{"compound": "RbTiO(PO4)", "space_group": "Pna21", "system": "interstitial Rb", "method": "DFT-HSE06", "remark": "further charges may be stable", "(0/+1) charge transition level above the VBM [eV]": 3.90, "(0/+1) charge transition level below the CBM [eV]": 0.89}